Calculated properties

PBEsol with the coupling to phonons gives cubic perovskite BaNbO3 (Pm-3m, #221) a Sommerfeld coefficient of 3.36 mJ/(mol K²).